{"formula": "ordered Mg₀.₂₅Hg₀.₇₅Te", "sg": "P-43m", "xc": "SG4", "lowest zone-center optical phonon frequency (negative if imaginary) [cm-1]": 16.52}
{"formula": "Mo1 S8 Sn2 Zr1", "sg": "C2/m", "xc": "r²SCAN", "lowest zone-center optical phonon frequency (negative if imaginary) [cm-1]": -104.5}
{"formula": "Fe1 In1 Zr2", "sg": "P4/mmm", "xc": "GGA-PBEsol", "lowest zone-center optical phonon frequency (negative if imaginary) [cm-1]": 80.62}
{"formula": "In2 Rh2 Sn1", "sg": "P-3m1", "xc": "GGA-PBEsol", "lowest zone-center optical phonon frequency (negative if imaginary) [cm-1]": 109.9, "phonon contribution to the basal-plane electrical resistivity at room temperature [micro-ohm cm]": 10.12, "c-axis electron-phonon resistivity at room temperature [micro-ohm cm]": 15.29, "electron-phonon coupling constant λ": 0.256, "electron MFP at room temperature [nm]": 11.36}
{"formula": "Ga3 Sb1 Se4 Te2", "sg": "Cm", "xc": "GGA-PBEsol", "lowest zone-center optical phonon frequency (negative if imaginary) [cm-1]": 32.84}
{"formula": "Rh1 Ti1 Zr2", "sg": "P4/mmm", "xc": "r²SCAN", "lowest zone-center optical phonon frequency (negative if imaginary) [cm-1]": 105.9}
{"formula": "La1 Pd2 Si1", "sg": "R-3m", "case": "on the lattice of LaPd2Ga", "xc": "PET-OMAD-S (machine-learned potential)", "lowest zone-center optical phonon frequency (negative if imaginary) [cm-1]": 70.11}
{"formula": "C1 Si7", "sg": "P-4m2", "case": "-1.6% biaxial strain in the (110) plane", "xc": "r²SCAN", "lowest zone-center optical phonon frequency (negative if imaginary) [cm-1]": 118.2, "lattice thermal conductivity (κxx + κyy + κzz)/3 at room temperature [W m⁻¹ K⁻¹]": 40.92, "300 K lattice thermal conductivity (LTC) transverse to the c axis [W m⁻¹ K⁻¹]": 42.93, "phonon thermal conductivity along the c-axis at room temperature [W m⁻¹ K⁻¹]": 36.90, "isotopically pure lattice thermal conductivity κ_pure at room temperature, averaged over x, y and z [W m⁻¹ K⁻¹]": 42.18}
{"formula": "δ-AuSn", "case": "+1.2% biaxial strain in the (0001) plane", "xc": "r²SCAN", "lowest zone-center optical phonon frequency (negative if imaginary) [cm-1]": 43.17}
{"formula": "Ga5AlP5As", "sg": "P3m1", "xc": "GGA-PBEsol", "lowest zone-center optical phonon frequency (negative if imaginary) [cm-1]": 47.31, "lattice thermal conductivity (κxx + κyy + κzz)/3 at room temperature [W m⁻¹ K⁻¹]": 53.80, "300 K lattice thermal conductivity (LTC) transverse to the c axis [W m⁻¹ K⁻¹]": 61.60, "isotopically pure lattice thermal conductivity κ_pure at room temperature, averaged over x, y and z [W m⁻¹ K⁻¹]": 56.20}
{"formula": "Hg2 Se3 Te1 Zn2", "sg": "Pm", "case": "on the lattice of Cd2Zn2Se3Te", "xc": "r²SCAN", "lowest zone-center optical phonon frequency (negative if imaginary) [cm-1]": 13.00}
{"formula": "Hg1 Mg3 Mn2 S6", "sg": "P3m1", "xc": "HSE", "remark": "not the ground state", "lowest zone-center optical phonon frequency (negative if imaginary) [cm-1]": 28.21}
{"formula": "Al3 In1 Mg2 O8", "sg": "Cm", "case": "on the lattice of Mg2Al3GaO8", "xc": "r²SCAN", "lowest zone-center optical phonon frequency (negative if imaginary) [cm-1]": 59.44, "mean clamped-ion dielectric constant": 3.320, "long-wavelength index of refraction (isotropic average)": 1.822}
{"formula": "ZrTi3S8", "sg": "R-3m", "case": "at 3 GPa", "xc": "r²SCAN", "lowest zone-center optical phonon frequency (negative if imaginary) [cm-1]": -60.37}
{"formula": "AlLa3Y2", "sg": "P4/mmm", "xc": "SevenNet-0 (machine-learned potential)", "lowest zone-center optical phonon frequency (negative if imaginary) [cm-1]": 22.06}
{"formula": "Cd3 Hg3 Se5 Te1", "sg": "P3m1", "case": "-1% biaxial strain in the (10-10) plane", "xc": "GGA-PBEsol", "lowest zone-center optical phonon frequency (negative if imaginary) [cm-1]": 15.01}
{"formula": "Ga1 Na1 O4 V1", "sg": "I-4", "xc": "r²SCAN", "lowest zone-center optical phonon frequency (negative if imaginary) [cm-1]": 131.3}
{"formula": "ordered PbSi₀.₅Ge₁.₅", "sg": "Cm", "case": "on the lattice of Sn2SiGe3", "xc": "r²SCAN", "lowest zone-center optical phonon frequency (negative if imaginary) [cm-1]": 37.10}
{"formula": "AuI (aurous iodide)", "sg": "Cmme", "xc": "optB86b-vdW", "lowest zone-center optical phonon frequency (negative if imaginary) [cm-1]": 28.78}
{"formula": "1T-PdSe2", "sg": "P-3m1", "case": "at 1 GPa", "xc": "optPBE-vdW", "lowest zone-center optical phonon frequency (negative if imaginary) [cm-1]": 108.7}
{"formula": "KGaO₂ (potassium metagallate)", "sg": "P6₃/mmc", "case": "on the lattice of KScO2", "xc": "GGA-PBEsol", "lowest zone-center optical phonon frequency (negative if imaginary) [cm-1]": 57.84, "mean clamped-ion dielectric constant": 3.972, "long-wavelength index of refraction (isotropic average)": 1.993, "birefringence (ne − no)": -0.183}
{"formula": "B2 Ca1 O6 Si1", "sg": "R-3", "case": "+2% biaxial strain in the (11-20) plane", "xc": "GGA-PBEsol", "lowest zone-center optical phonon frequency (negative if imaginary) [cm-1]": 171.2, "mean clamped-ion dielectric constant": 3.167, "long-wavelength index of refraction (isotropic average)": 1.780}
{"formula": "Y3Cu2", "sg": "Cmmm", "xc": "PET-OMAD-S (machine-learned potential)", "lowest zone-center optical phonon frequency (negative if imaginary) [cm-1]": 88.55}
{"formula": "Ir1 Ni1 Pt1 V1", "sg": "Pmmm", "xc": "PET-OMat-S (machine-learned potential)", "lowest zone-center optical phonon frequency (negative if imaginary) [cm-1]": 78.61}
{"formula": "Ba1 La1 Te2", "sg": "R-3m", "case": "-1% biaxial strain in the (0001) plane", "xc": "GGA-PBEsol", "lowest zone-center optical phonon frequency (negative if imaginary) [cm-1]": 86.40}
{"formula": "Cl1 Na2 O6 Sc1", "sg": "R-3", "xc": "r²SCAN", "lowest zone-center optical phonon frequency (negative if imaginary) [cm-1]": 80.98}
{"formula": "Sb1 Te5", "sg": "P2/m", "case": "+1% biaxial strain in the (001) plane", "xc": "PET-OMAD-S (machine-learned potential)", "lowest zone-center optical phonon frequency (negative if imaginary) [cm-1]": 24.87}
{"formula": "Li3PTeSe3", "sg": "Cm", "xc": "r²SCAN", "lowest zone-center optical phonon frequency (negative if imaginary) [cm-1]": 47.53, "mean clamped-ion dielectric constant": 5.186, "long-wavelength index of refraction (isotropic average)": 2.277}
{"formula": "B4 Ta1 Zr1", "sg": "Immm", "xc": "PET-MAD-S 1.6 (machine-learned potential)", "lowest zone-center optical phonon frequency (negative if imaginary) [cm-1]": 155.6}
{"formula": "Al1 Ta4 W5", "sg": "P4/mmm", "case": "+1% biaxial strain in the (001) plane", "xc": "r²SCAN", "lowest zone-center optical phonon frequency (negative if imaginary) [cm-1]": 45.81}
{"formula": "Ga8NP7", "sg": "P-4m2", "xc": "GGA-PBEsol", "lowest zone-center optical phonon frequency (negative if imaginary) [cm-1]": 90.97, "lattice thermal conductivity (κxx + κyy + κzz)/3 at room temperature [W m⁻¹ K⁻¹]": 56.39, "300 K lattice thermal conductivity (LTC) transverse to the c axis [W m⁻¹ K⁻¹]": 56.21, "phonon thermal conductivity along the c-axis at room temperature [W m⁻¹ K⁻¹]": 56.75, "isotopically pure lattice thermal conductivity κ_pure at room temperature, averaged over x, y and z [W m⁻¹ K⁻¹]": 59.54}
{"formula": "Br1 C2 N1 O1", "sg": "P-1", "case": "at 3 GPa", "xc": "r2SCAN+D3(BJ)", "lowest zone-center optical phonon frequency (negative if imaginary) [cm-1]": 54.27}